Simulation summary

Al1 Pd6 Se2 (space group I4mm)
functional: r²SCAN
volume-normalised absorption cross-section of a small spherical particle in water over 400–700 nm: 19 μm²/μm³
volume-normalised absorption cross-section of a small spherical particle in water over 700–1350 nm: 3.5 μm²/μm³

Fr2 Sc1 Te3 (space group Cmcm)
functional: r2SCAN+rVV10
computed electronic band gap: 0.00 eV

O8 Se1 Ti3 (space group P1)
functional: r²SCAN
average Bader volume of Ti: 7.5 Å3
average Bader volume of Se: 14.1 Å3
average Bader volume of O: 14.8 Å3

Cu1 Np1 O1 P1 (space group P4/nmm), +2.4% axial strain along [001] at fixed cross-section
functional: PBEsol+SOC
magnetic moment: 0.67 μ_B/atom

Ca1 Rh4 Sn3 Sr2 (space group P-4m2)
functional: r²SCAN
electronic density of states at the Fermi level N(EF): 0.46 per eV per atom

monoclinic HfO2 (space group P21/c), Ca_{Hf}-Sr_{Hf}
functional: HSE06
remark: the host may rearrange around Ca_Hf–Sr_Hf(-2)
net spin magnetic moment ms at defect charge -2: 0 μ_B

BaBi2B4O10 (space group P21/c), F on O's site, site 4e at 0.44 0.12 0.41
functional: r2SCAN with HSE06 band edges
emission linewidth at 300 K for hole capture by the 0 charge state: 0.64 eV

Mo4 Rh1 Zr9 (space group P63/mmc)
functional: r²SCAN
main component Vzz of the EFG tensor at Rh: 13.2 ×10²¹ V/m²
Rh-site field-gradient asymmetry parameter: 0.00

Cu1 Nd2 O4 (space group Cmce)
functional: r²SCAN
CBM effective mass: 1.90 m₀

Cl6 Cs1 Ga1 Hf1 (space group P-31c)
functional: r2SCAN+rVV10
cell volume per atom: 35.2 A^3/atom

Cu2 F5 Ni1 (space group Cmcm)
functional: r2SCAN+U
average phonon frequency of the Cu atoms: 157 cm-1
average phonon frequency of the Ni atoms: 229 cm-1
average phonon frequency of the F atoms: 265 cm-1

Ge1 Nb3 S6 (space group P63/mcm)
functional: r²SCAN
main component Vzz of the EFG tensor at Ge: 0.39 ×10²¹ V/m²
Ge-site field-gradient asymmetry parameter: 0.00
absolute value of the nuclear quadrupole coupling constant of germanium: 1.86 MHz
highest pure quadrupole resonance frequency of germanium: 0.311 MHz
main component Vzz of the EFG tensor at S: 3.65 ×10²¹ V/m²
S-site field-gradient asymmetry parameter: 0.60